First-principles data

Ba2Hf2SiCl5 in Immm was studied in vdW-DF2 (remark: doubtful: it relaxed to a cell whose proportions differ from the given one's by over 8%), where its unit cell volume (Z = 2) equals 588.4 Å³.

Within r2SCAN+rVV10, C16H30Al2N2O2 in P-1 is found to have a unit cell volume (Z = 1) of 441.0 Å³ and a volume per atom of 8.480 Å³.

Within r²SCAN, monoclinic MgB12C2 is found to have a unit cell volume of 442.8 Å³ and a number of formula units Z of 4.

Within rev-vdW-DF2, HfTaSSe3 in P3m1 is found to have a unit cell volume of 270.7 Å³, a number of atoms in the cell of 12 and a volume per atom of 22.56 Å³.

Zn3CdO4 in Pmmm was studied in vdW-DF2, where its unit cell volume (8 atoms) equals 94.92 Å³.

LaLuSc2O6 in P2_1/m was studied in r²SCAN, where its unit cell volume (Z = 2) equals 253.4 Å³.

CuInP2Se6 in P-31c was studied in r²SCAN, where its unit cell volume (20 atoms) equals 493.2 Å³.

Within PBEsol, Y2Ni2BiSb in R3m is found to have a unit cell volume (hexagonal axes) of 380.5 Å³ and a number of atoms in the cell of 18.